Simulation summary

tetragonal Yb₄As₂O (I4/mmm) | PBE0 (remark: 4f levels left out) | theoretical minimum vertical band gap: 2.474 eV | 50th-percentile optical transition energy: 5.751 eV
HfZrTiPd4As4 (Pm) | r2SCAN | DOS(EF) (with SOC): 0.14 per eV per atom
hexagonal SrAuAs (P-6m2), -2.4% equibiaxial strain in (0001) | r2SCAN | average DOS within approximately ±0.2 eV of the Fermi level: 0.260 states/eV per atom | Fermi velocity averaged over the Fermi surface: 4.038 10⁵ m/s | strain energy per atom: 17.87 meV per atom | mean in-plane normal stress in the tension-positive convention: -4.966 GPa
cubic Cu(CO)(PF₆) (P2₁3) | r²SCAN+U+rVV10 | atomic volume: 15.3 Å^3/atom